{"compound": "Mo7SiS16", "space_group": "Cm", "method": "r²SCAN+D4", "net moment [μB/formula unit]": 0.00}
{"compound": "CuCr2TeSe2Cl", "space_group": "P41", "method": "r2SCAN", "net moment per formula unit [μB]": 6.00}
{"compound": "CoPt₇", "space_group": "I4/mmm", "method": "optB86b-vdW", "remark": "another spin order may be lower", "total magnetic moment per formula unit [μB]": 3.49}
{"compound": "CdISbSe₂", "space_group": "C2/m", "method": "r²SCAN+rVV10", "magnetic moment [μB/formula unit]": 0.00}